Crystal, Symmetry, Functional, Result
Ca2Sr2SbAsO, "I4mm, #107", r2SCAN+rVV10 and r2SCAN, αe 0.975; conduction-band polaron binding energy 28 meV; e⁻ polaron eff. mass 0.29 mₑ; dimensionless Fröhlich hole–phonon coupling constant 1.42; hole polaron stabilization energy 41 meV; hole effective mass including the polaron correction 0.71 mₑ
GaSrGeH, "P3m1, #156", r2SCAN, αe 0.318; conduction-band polaron binding energy 13 meV; e⁻ polaron eff. mass 0.28 mₑ; dimensionless Fröhlich hole–phonon coupling constant 0.315; hole polaron stabilization energy 13 meV; hole effective mass including the polaron correction 0.45 mₑ
zinc tetracyanidoborate (ZnB2C8N8), "P-3m1, #164", r2SCAN+rVV10 and r2SCAN, αe 4.04; conduction-band polaron binding energy 116 meV; e⁻ polaron eff. mass 4.2 mₑ; dimensionless Fröhlich hole–phonon coupling constant 6.47; effective LO phonon energy ħω_LO 27 meV
Pt3Rb2S4, "Fmmm, #69", r2SCAN+rVV10 and r2SCAN, αe 1.95; conduction-band polaron binding energy 26 meV; e⁻ polaron eff. mass 1.4 mₑ; dimensionless Fröhlich hole–phonon coupling constant 1.90; hole polaron stabilization energy 25 meV; hole effective mass including the polaron correction 1.4 mₑ
Sc2Ni2O7, "Fd-3m, #227", r2SCAN+U, αe 0.810; conduction-band polaron binding energy 41 meV; e⁻ polaron eff. mass 1.1 mₑ; dimensionless Fröhlich hole–phonon coupling constant 0.974; hole polaron stabilization energy 49 meV; hole effective mass including the polaron correction 1.6 mₑ
mercury(I) tungstate (Hg2WO4), "C2/c, #15", r2SCAN, αe 2.33; conduction-band polaron binding energy 92 meV; e⁻ polaron eff. mass 1.1 mₑ; dimensionless Fröhlich hole–phonon coupling constant 2.00; hole polaron stabilization energy 81 meV; hole effective mass including the polaron correction 1.0 mₑ
Mg2TeO5, "C2/c, #15", r2SCAN, αe 1.89; conduction-band polaron binding energy 145 meV; e⁻ polaron eff. mass 0.67 mₑ; dimensionless Fröhlich hole–phonon coupling constant 6.25; effective LO phonon energy ħω_LO 75 meV
RhAgF4, "C2/c, #15", r2SCAN, αe 5.21; conduction-band polaron binding energy 141 meV; e⁻ polaron eff. mass 11 mₑ; dimensionless Fröhlich hole–phonon coupling constant 6.66; effective LO phonon energy ħω_LO 25 meV
beta-TeO2, Pbca, r2SCAN+rVV10 and r2SCAN, αe 1.77; conduction-band polaron binding energy 101 meV; e⁻ polaron eff. mass 0.72 mₑ; dimensionless Fröhlich hole–phonon coupling constant 2.39; hole polaron stabilization energy 140 meV; hole effective mass including the polaron correction 1.7 mₑ
Sn2Al2Ca2O9, "Pbcn, #60", r2SCAN, αe 1.73; conduction-band polaron binding energy 125 meV; e⁻ polaron eff. mass 0.56 mₑ; effective LO phonon energy ħω_LO 70 meV
Zn2MgBaF8, "P-1, #2", r2SCAN, αe 4.39; conduction-band polaron binding energy 200 meV; e⁻ polaron eff. mass 1.6 mₑ; dimensionless Fröhlich hole–phonon coupling constant 11.2; effective LO phonon energy ħω_LO 43 meV
InAsO3, "R3m, #160", r2SCAN, αe 1.52; conduction-band polaron binding energy 98 meV; e⁻ polaron eff. mass 0.65 mₑ; dimensionless Fröhlich hole–phonon coupling constant 3.43; hole polaron stabilization energy 227 meV; hole effective mass including the polaron correction 5.4 mₑ